Simulation summary

Al4SiC4 (#186) by derived from AMSET without the carriers' screening of phonons (r2SCAN's bands fitted to HSE06's, with spin-orbit coupling), and from the phonons' Boltzmann equation (r2SCAN+rVV10) → maximum p-type thermoelectric figure of merit at 900 K (κL scaled from 300 K) 0.109